Calculated properties

La₂NiCuSi₄ (Amm2), (001)-plane biaxial strain: +2.4%, cell clamped out of plane / PBEsol+DMFT / largest persistent d-electron local moment in the paramagnet 0.035 μ_B / largest equal-time local magnetic moment of any d shell 0.988 μ_B / mass enhancement factor 1.051
Mo₂ZrS₄Te₂ (P3̄m1) / PBEsol+DMFT / largest persistent d-electron local moment in the paramagnet 0.125 μ_B / largest equal-time local magnetic moment of any d shell 1.841 μ_B / mass enhancement factor 1.087
BaCuO₂ (Cmmm) / PBEsol+DMFT / largest persistent d-electron local moment in the paramagnet 0.789 μ_B / largest equal-time local magnetic moment of any d shell 0.919 μ_B
Au2TiAl (Fm-3m), on the lattice of Zr2TiAl / PBEsol+DMFT / largest persistent d-electron local moment in the paramagnet 0.340 μ_B / largest equal-time local magnetic moment of any d shell 1.684 μ_B / mass enhancement factor 1.288
ScNi4Cd (F-43m), Fe substituting for Ni, 1 in 16 / PBEsol+DMFT / largest persistent d-electron local moment in the paramagnet 2.184 μ_B / largest equal-time local magnetic moment of any d shell 2.513 μ_B
Ni2P (P-62m) / PBEsol+DMFT / largest persistent d-electron local moment in the paramagnet 0.072 μ_B / largest equal-time local magnetic moment of any d shell 1.004 μ_B / mass enhancement factor 1.256
LaCr₆S₈ (R3̄), P substitutional on S (3-fold site), sublattice concentration 1/16 / PBEsol+DMFT / largest persistent d-electron local moment in the paramagnet 0.309 μ_B / largest equal-time local magnetic moment of any d shell 1.938 μ_B
AgMnTe2 (R3m) / PBEsol+DMFT (remark: not the ground state) / largest persistent d-electron local moment in the paramagnet 3.743 μ_B / largest equal-time local magnetic moment of any d shell 3.870 μ_B
Pt₇Pd₂ (0001) surface (P3̄1m), t_film = 6.8 Å / PBEsol+DMFT / largest persistent d-electron local moment in the paramagnet 0.165 μ_B / largest equal-time local magnetic moment of any d shell 0.779 μ_B / mass enhancement factor 1.067
Mn₅B₂ (C2/c) / PBEsol+DMFT / largest persistent d-electron local moment in the paramagnet 0.852 μ_B / largest equal-time local magnetic moment of any d shell 2.167 μ_B / mass enhancement factor 1.810
Nb₂PdS₄ (P1̄) / PBEsol+DMFT / largest persistent d-electron local moment in the paramagnet 0.141 μ_B / largest equal-time local magnetic moment of any d shell 1.668 μ_B / mass enhancement factor 1.151
MnFeNi₆ (P4/mmm), neutral Ni-site vacancy (next to 4 Mn and 8 Ni), simulation box of 32 atoms / PBEsol+DMFT / largest persistent d-electron local moment in the paramagnet 3.548 μ_B / largest equal-time local magnetic moment of any d shell 3.706 μ_B
Heusler MnCo₂Sn, Cd substitutional on Sn, with 25% cadmium / PBEsol+DMFT / largest persistent d-electron local moment in the paramagnet 3.511 μ_B / largest equal-time local magnetic moment of any d shell 3.668 μ_B
Ru5Ni2Si4 (P3m1), on the lattice of Ru5Ni2Ge4 / PBEsol+DMFT / largest persistent d-electron local moment in the paramagnet 0.531 μ_B / largest equal-time local magnetic moment of any d shell 1.663 μ_B / mass enhancement factor 1.417
A15 Nb₃Si, -1.2% (111) biaxial strain / PBEsol+DMFT / largest persistent d-electron local moment in the paramagnet 0.134 μ_B / largest equal-time local magnetic moment of any d shell 1.725 μ_B / mass enhancement factor 1.110
Ti₂MnTe₆ (P3̄m1), neutral Te-site vacancy (site 1 of 3), simulation box of 36 atoms / PBEsol+DMFT / largest persistent d-electron local moment in the paramagnet 3.512 μ_B / largest equal-time local magnetic moment of any d shell 3.666 μ_B